With r2SCAN+rVV10, we obtain for In(SeO3)Cl (space group Pbca) an upper limit of the phonon spectrum of 892 1/cm, a highest long-wavelength LO phonon frequency ωLO of 892 1/cm, a centroid of the phonon DOS of 314 1/cm, an equivalent Debye temperature for the first phonon frequency moment of 602 K, a largest frequency gap in the phonon band structure of 86 1/cm and a zero-point energy correction of 58.3 meV per atom.